Simulation summary

MgSn₅(10-10) surface [P-62m], d_slab = 14.8 Å / rev-vdW-DF2 / vacuum work function 4.14 eV
full-Heusler Fe₂VGa(100) surface, a half-occupied layer of Fe termination above VGa / r2SCAN meta-GGA / vacuum work function 3.98 eV
LaTi₂Rh₂(001) surface [I4/mmm] / r2SCAN meta-GGA / vacuum work function 2.77 eV
ZnInN2 [I-42d], (105) surface / r²SCAN+rVV10 / vacuum work function 3.71 eV
Zr₂VMo₃(01-12) surface [R-3m], a half-occupied layer of VMo termination above Zr / r2SCAN meta-GGA / vacuum work function 3.71 eV
TmIrSn(11-21) surface [P-62m], IrSn termination above Tm / r2SCAN meta-GGA / vacuum work function 4.25 eV
Hf5AgSn3 [P63/mcm], (11-22) surface / DFT (PBEsol) / vacuum work function 4.11 eV
Ti₂WRh(110) surface [P4/mmm], d_slab = 4.4 Å / r2SCAN meta-GGA / vacuum work function 4.11 eV
ZrCo₃(01-12) surface [R-3m] / r2SCAN meta-GGA / vacuum work function 4.03 eV
Mn₂VGa(100) surface [Fm-3m], 2 Mn termination above VGa / r2SCAN meta-GGA / vacuum work function 3.65 eV
La₃Rh₃Sb₄(110) surface [I-43d] / r2SCAN meta-GGA / vacuum work function 3.92 eV
Pd₂Al(001) surface [Pnma], d_slab = 3.9 Å / DFT (PBEsol) / vacuum work function 4.59 eV
ScTeSe(010) surface [Cmcm], Te termination above ScSe / r²SCAN+rVV10 / vacuum work function 6.36 eV
Ti4InBiN2 [P-6m2], (11-20) surface, 6.4 Å film / r²SCAN+SOC / vacuum work function 3.68 eV
Ba₂SrRuO₆(100) surface [I4/m], O termination above O and Ba₂SrRuO₂ / r2SCAN meta-GGA / vacuum work function 4.87 eV
Bi3PtO7 [C2221], (010) surface, ending in half a plane of O over 2 Bi, half a plane of O and 4 O / r2SCAN meta-GGA / vacuum work function 5.80 eV